Within r²SCAN+U, CaNiRuO6 (C2) is found to have a distance to the convex hull of 84 meV/atom, a density of states at the Fermi energy of 0.11 per eV per atom, a bare Sommerfeld coefficient of 2.43 mJ/(mol K²) and a mass density of 4.58 g/cc.